r²SCAN gives InAu2Mg4 (space group R-3m, #166) a shear elastic modulus of 21.5 GPa, a Young's modulus (Y) of 57.9 GPa, a transverse contraction ratio of 0.35, a crystallographic density Dx of 7.11 g/cm3, a B of 62.7 GPa and a universal anisotropy of 2.4.
MS1 gives TaLaSr2O6 (space group R-3, #148) a computed VBM–CBM gap of 4.10 eV.